Calculated properties

PbNbS₂ (space group P6₃/mmc)
functional: rev-vdW-DF2
unit-cell volume (8 atoms): 175.7 Å³